Simulation summary

| Compound | Space group | Theory | Result |
|---|---|---|---|
| Sc$_3$MgC | Pmmm, No. 47 | r2SCAN meta-GGA | unit cell volume (5 atoms) 100.4 Å³; volume per atom 20.08 Å³ |
| MgH$_2$SO$_5$ | C2/c, No. 15 | r2SCAN meta-GGA | unit cell volume 355.7 Å³; number of atoms in the cell 36 |
| MgAl2SiP4 | I-42m | r²SCAN+rVV10 | unit cell volume (Z = 2) 329.4 Å³ |
| Ca$_2$Pt$_3$Zn | R$\bar{3}$m, No. 166 | HSE06 hybrid DFT | unit cell volume (hexagonal axes) 334.1 Å³; number of formula units Z 3; volume per atom 18.56 Å³ |
| CdSnO$_2$ | I4mm, No. 107 | DFT (PBE) | unit cell volume (8 atoms) 148.7 Å³ |
| Pt$_4$Sn$_4$Te$_3$S | R3, No. 146 | r²SCAN+rVV10 | unit cell volume (hexagonal axes, 36 atoms) 799.6 Å³; volume per atom 22.21 Å³ |
| Ta$_2$Nb$_2$MoC$_5$ | Imm2, No. 44 | PET-OMat-S (machine-learned potential) | unit cell volume (Z = 2) 223.3 Å³ |
| LaPt2Zn2 | P4/mmm | optPBE-vdW | unit cell volume 101.3 Å³; number of atoms in the cell 5 |
| Ag$_2$FeSnSe$_4$ | Pmn2$_1$, No. 31 | r²SCAN+rVV10 | unit cell volume (16 atoms) 413.6 Å³ |
| PbFI | P4/nmm, No. 129 | r²SCAN+rVV10 | unit cell volume (6 atoms) 157.9 Å³ |
| LaPd2Pb | Pmma | r2SCAN meta-GGA | unit cell volume 185.2 Å³; number of formula units Z 2; volume per atom 23.15 Å³ |
| BiCdS$_2$Cl | Pnma, No. 62 | r²SCAN+rVV10 | unit cell volume (20 atoms) 472.0 Å³ |